Calculated properties

Hg₂Mn₅S₆Se (space group No. 44) | r²SCAN (remark: not the ground state) | cell volume V 667.6 Å³ | number of atoms in the cell 28 | volume per atom 23.84 Å³